Simulation summary

1. scandium tribromide (#167), temperature: 300: Boltzmann equation in PET-MAD, on a structure that the potential relaxed and DFT didn't isotropic average of the lattice thermal conductivity κ_l at 300 K from MLP-based BTE calculations 2.38 W m⁻¹ K⁻¹, lattice thermal conductivity along the most conductive direction at 300 K from the Boltzmann transport equation with a machine-learned potential 3.05 W m⁻¹ K⁻¹, phonon thermal conductivity κ_ph in the direction where it is lowest, from the Boltzmann equation with an ML potential at 300 K 2.05 W m⁻¹ K⁻¹, lattice thermal conductivity anisotropy ratio κ_max/κ_min at 300 K (BTE, machine-learned potential) 1.48, average isotopically pure lattice thermal conductivity at 300 K (BTE, machine-learning potential) 2.40 W m⁻¹ K⁻¹, mean relative phonon linewidth at 300 K (BTE, machine-learning potential) 2.42 %
2. NiMg₂O₃ (#12), temperature: 300: Boltzmann equation in PET-OMat, on a structure that the potential relaxed and DFT didn't (remark: without scattering by spins) isotropic average of the lattice thermal conductivity κ_l at 300 K from MLP-based BTE calculations 18.88 W m⁻¹ K⁻¹, lattice thermal conductivity along the most conductive direction at 300 K from the Boltzmann transport equation with a machine-learned potential 21.00 W m⁻¹ K⁻¹, phonon thermal conductivity κ_ph in the direction where it is lowest, from the Boltzmann equation with an ML potential at 300 K 17.79 W m⁻¹ K⁻¹, lattice thermal conductivity anisotropy ratio κ_max/κ_min at 300 K (BTE, machine-learned potential) 1.18, average isotopically pure lattice thermal conductivity at 300 K (BTE, machine-learning potential) 19.64 W m⁻¹ K⁻¹, lattice thermal conductivity κ_a at 300 K (Boltzmann transport, ML potential) 20.87 W m⁻¹ K⁻¹
3. CaPo (P63/mmc), temperature: 300: Boltzmann equation in PET-MAD, on a structure that the potential relaxed and DFT didn't isotropic average of the lattice thermal conductivity κ_l at 300 K from MLP-based BTE calculations 3.37 W m⁻¹ K⁻¹, lattice thermal conductivity along the most conductive direction at 300 K from the Boltzmann transport equation with a machine-learned potential 3.44 W m⁻¹ K⁻¹, phonon thermal conductivity κ_ph in the direction where it is lowest, from the Boltzmann equation with an ML potential at 300 K 3.21 W m⁻¹ K⁻¹, lattice thermal conductivity anisotropy ratio κ_max/κ_min at 300 K (BTE, machine-learned potential) 1.07, average isotopically pure lattice thermal conductivity at 300 K (BTE, machine-learning potential) 3.38 W m⁻¹ K⁻¹, mean relative phonon linewidth at 300 K (BTE, machine-learning potential) 2.65 %
4. mercuric telluride (#216), temperature: 300: Boltzmann equation in PET-MAD, on a structure that the potential relaxed and DFT didn't isotropic average of the lattice thermal conductivity κ_l at 300 K from MLP-based BTE calculations 1.35 W m⁻¹ K⁻¹, lattice thermal conductivity along the most conductive direction at 300 K from the Boltzmann transport equation with a machine-learned potential 1.35 W m⁻¹ K⁻¹, phonon thermal conductivity κ_ph in the direction where it is lowest, from the Boltzmann equation with an ML potential at 300 K 1.35 W m⁻¹ K⁻¹, lattice thermal conductivity anisotropy ratio κ_max/κ_min at 300 K (BTE, machine-learned potential) 1.00, average isotopically pure lattice thermal conductivity at 300 K (BTE, machine-learning potential) 1.36 W m⁻¹ K⁻¹, mean relative phonon linewidth at 300 K (BTE, machine-learning potential) 6.92 % [measured: thermal conductivity 0.02 W/(cm K)]
5. ZnPt3O7 (R-3), temperature: 300: Boltzmann equation in PET-MAD, on a structure that the potential relaxed and DFT didn't isotropic average of the lattice thermal conductivity κ_l at 300 K from MLP-based BTE calculations 48.55 W m⁻¹ K⁻¹, lattice thermal conductivity along the most conductive direction at 300 K from the Boltzmann transport equation with a machine-learned potential 67.63 W m⁻¹ K⁻¹, phonon thermal conductivity κ_ph in the direction where it is lowest, from the Boltzmann equation with an ML potential at 300 K 10.41 W m⁻¹ K⁻¹, lattice thermal conductivity anisotropy ratio κ_max/κ_min at 300 K (BTE, machine-learned potential) 6.50, average isotopically pure lattice thermal conductivity at 300 K (BTE, machine-learning potential) 49.69 W m⁻¹ K⁻¹, mean relative phonon linewidth at 300 K (BTE, machine-learning potential) 0.50 %
6. Cu₄TlRbCs₂Ge₄Se₁₂ (#103), temperature: 300: Boltzmann equation in PET-MAD, on a structure that the potential relaxed and DFT didn't isotropic average of the lattice thermal conductivity κ_l at 300 K from MLP-based BTE calculations 0.37 W m⁻¹ K⁻¹, lattice thermal conductivity along the most conductive direction at 300 K from the Boltzmann transport equation with a machine-learned potential 0.64 W m⁻¹ K⁻¹, phonon thermal conductivity κ_ph in the direction where it is lowest, from the Boltzmann equation with an ML potential at 300 K 0.23 W m⁻¹ K⁻¹, lattice thermal conductivity anisotropy ratio κ_max/κ_min at 300 K (BTE, machine-learned potential) 2.76, average isotopically pure lattice thermal conductivity at 300 K (BTE, machine-learning potential) 0.37 W m⁻¹ K⁻¹, mean relative phonon linewidth at 300 K (BTE, machine-learning potential) 5.81 %
7. ordered Hg₀.₅Cd₀.₅S (#122), temperature: 300, grain: 50: Boltzmann equation in PET-MAD, on a structure that the potential relaxed and DFT didn't isotropic average of the lattice thermal conductivity κ_l at 300 K from MLP-based BTE calculations 0.62 W m⁻¹ K⁻¹, lattice thermal conductivity along the most conductive direction at 300 K from the Boltzmann transport equation with a machine-learned potential 0.66 W m⁻¹ K⁻¹, phonon thermal conductivity κ_ph in the direction where it is lowest, from the Boltzmann equation with an ML potential at 300 K 0.60 W m⁻¹ K⁻¹, lattice thermal conductivity anisotropy ratio κ_max/κ_min at 300 K (BTE, machine-learned potential) 1.10, average isotopically pure lattice thermal conductivity at 300 K (BTE, machine-learning potential) 0.62 W m⁻¹ K⁻¹, mean relative phonon linewidth at 300 K (BTE, machine-learning potential) 6.47 %
8. delafossite cuprous aluminate (#166), temperature: 300: Boltzmann equation in PET-MAD, on a structure that the potential relaxed and DFT didn't isotropic average of the lattice thermal conductivity κ_l at 300 K from MLP-based BTE calculations 60.87 W m⁻¹ K⁻¹, lattice thermal conductivity along the most conductive direction at 300 K from the Boltzmann transport equation with a machine-learned potential 78.30 W m⁻¹ K⁻¹, phonon thermal conductivity κ_ph in the direction where it is lowest, from the Boltzmann equation with an ML potential at 300 K 52.15 W m⁻¹ K⁻¹, lattice thermal conductivity anisotropy ratio κ_max/κ_min at 300 K (BTE, machine-learned potential) 1.50, average isotopically pure lattice thermal conductivity at 300 K (BTE, machine-learning potential) 62.09 W m⁻¹ K⁻¹, mean relative phonon linewidth at 300 K (BTE, machine-learning potential) 1.12 % [measured: thermal conductivity 3.5 W/(m K) (delafossite, 298 K)]
9. YWN3 (Pbca), temperature: 300: Boltzmann equation in PET-MAD, on a structure that the potential relaxed and DFT didn't isotropic average of the lattice thermal conductivity κ_l at 300 K from MLP-based BTE calculations 3.32 W m⁻¹ K⁻¹, lattice thermal conductivity along the most conductive direction at 300 K from the Boltzmann transport equation with a machine-learned potential 5.86 W m⁻¹ K⁻¹, phonon thermal conductivity κ_ph in the direction where it is lowest, from the Boltzmann equation with an ML potential at 300 K 1.84 W m⁻¹ K⁻¹, lattice thermal conductivity anisotropy ratio κ_max/κ_min at 300 K (BTE, machine-learned potential) 3.19, average isotopically pure lattice thermal conductivity at 300 K (BTE, machine-learning potential) 3.33 W m⁻¹ K⁻¹, mean relative phonon linewidth at 300 K (BTE, machine-learning potential) 1.90 %
10. ε-titanium monoxide, temperature: 300: Boltzmann equation in PET-OMat, on a structure that the potential relaxed and DFT didn't (remark: without scattering by electrons or spins; metallic, and in good metals electrons carry most of the heat; the lattice part leaves out scattering by electrons, so may be too high) isotropic average of the lattice thermal conductivity κ_l at 300 K from MLP-based BTE calculations 46.18 W m⁻¹ K⁻¹, lattice thermal conductivity along the most conductive direction at 300 K from the Boltzmann transport equation with a machine-learned potential 55.35 W m⁻¹ K⁻¹, phonon thermal conductivity κ_ph in the direction where it is lowest, from the Boltzmann equation with an ML potential at 300 K 41.59 W m⁻¹ K⁻¹, lattice thermal conductivity anisotropy ratio κ_max/κ_min at 300 K (BTE, machine-learned potential) 1.33, average isotopically pure lattice thermal conductivity at 300 K (BTE, machine-learning potential) 48.87 W m⁻¹ K⁻¹, lattice thermal conductivity κ_a at 300 K (Boltzmann transport, ML potential) 41.59 W m⁻¹ K⁻¹ [measured: TiO (cubic NaCl type, Fm-3m): thermal conductivity 11 W/(m K)]
11. TlGa5Te8 (P2), temperature: 300: Boltzmann equation in PET-MAD, on a structure that the potential relaxed and DFT didn't isotropic average of the lattice thermal conductivity κ_l at 300 K from MLP-based BTE calculations 0.57 W m⁻¹ K⁻¹, lattice thermal conductivity along the most conductive direction at 300 K from the Boltzmann transport equation with a machine-learned potential 0.81 W m⁻¹ K⁻¹, phonon thermal conductivity κ_ph in the direction where it is lowest, from the Boltzmann equation with an ML potential at 300 K 0.11 W m⁻¹ K⁻¹, lattice thermal conductivity anisotropy ratio κ_max/κ_min at 300 K (BTE, machine-learned potential) 7.48, average isotopically pure lattice thermal conductivity at 300 K (BTE, machine-learning potential) 0.58 W m⁻¹ K⁻¹, mean relative phonon linewidth at 300 K (BTE, machine-learning potential) 3.38 %
12. AlYTeO₆ (#149), temperature: 300: Boltzmann equation in PET-MAD, on a structure that the potential relaxed and DFT didn't isotropic average of the lattice thermal conductivity κ_l at 300 K from MLP-based BTE calculations 13.18 W m⁻¹ K⁻¹, lattice thermal conductivity along the most conductive direction at 300 K from the Boltzmann transport equation with a machine-learned potential 14.17 W m⁻¹ K⁻¹, phonon thermal conductivity κ_ph in the direction where it is lowest, from the Boltzmann equation with an ML potential at 300 K 11.18 W m⁻¹ K⁻¹, lattice thermal conductivity anisotropy ratio κ_max/κ_min at 300 K (BTE, machine-learned potential) 1.27, average isotopically pure lattice thermal conductivity at 300 K (BTE, machine-learning potential) 13.33 W m⁻¹ K⁻¹, mean relative phonon linewidth at 300 K (BTE, machine-learning potential) 0.87 %
13. Li6NbS4I3 (R3), temperature: 300: Boltzmann equation in PET-MAD, on a structure that the potential relaxed and DFT didn't isotropic average of the lattice thermal conductivity κ_l at 300 K from MLP-based BTE calculations 1.68 W m⁻¹ K⁻¹, lattice thermal conductivity along the most conductive direction at 300 K from the Boltzmann transport equation with a machine-learned potential 1.71 W m⁻¹ K⁻¹, phonon thermal conductivity κ_ph in the direction where it is lowest, from the Boltzmann equation with an ML potential at 300 K 1.63 W m⁻¹ K⁻¹, lattice thermal conductivity anisotropy ratio κ_max/κ_min at 300 K (BTE, machine-learned potential) 1.05, average isotopically pure lattice thermal conductivity at 300 K (BTE, machine-learning potential) 1.69 W m⁻¹ K⁻¹, mean relative phonon linewidth at 300 K (BTE, machine-learning potential) 2.90 %